First-principles data

Within LDA, CuFeI4 (Cm) (remark: doubtful) is found to have a unit cell volume (12 atoms) of 329.7 Å³ and a volume per atom of 27.47 Å³.
Within r2SCAN+rVV10, hexagonal Bi2Ge2Te5 (P-3m1) is found to have a unit cell volume (Z = 1) of 279.4 Å³.
MoAlB4 (Immm) was studied in r²SCAN, where its unit cell volume equals 102.6 Å³ and its number of atoms in the cell equals 12.
Within r2SCAN+rVV10, SnPbGe2Se4 (Pm) is found to have a unit cell volume (8 atoms) of 208.2 Å³.
Within BLYP, K2WO4 (C2/m) is found to have a unit cell volume of 560.6 Å³ and a number of atoms in the cell of 28.
Within AM05, Sr2TeSe2 (I4/mmm) is found to have a unit cell volume of 302.6 Å³ and a number of formula units Z of 2.
Ge7Si (P3m1) was studied in GFN1-xTB (tight binding), where its unit cell volume equals 192.2 Å³ and its number of atoms in the cell equals 8.
AlAgF6 (R-3) was studied in r²SCAN, where its unit cell volume (hexagonal axes, Z = 3) equals 281.4 Å³.